Computed values

S4N2 [P42nm]; DFT-r2SCAN; shear modulus 6 GPa; elastic modulus 14 GPa
Nb2PdSe6 [#12]; r2SCAN+rVV10; shear modulus 22.0 GPa; elastic modulus 56.0 GPa; Poisson's ratio σ 0.28; mass per unit volume 6.36 g cm⁻³; B 33.6 GPa; universal anisotropy factor AU 3.6
MgHgSi2As4 [#82]; DFT-r2SCAN; shear modulus 34 GPa; elastic modulus 86 GPa
Ba3Pd6Pb5 [#71]; DFT-r2SCAN; shear modulus 16 GPa; elastic modulus 44 GPa